DFT results

[r2SCAN+U] YMnTeO6 [C2/c]: total magnetic moment = 0.00 μB per formula unit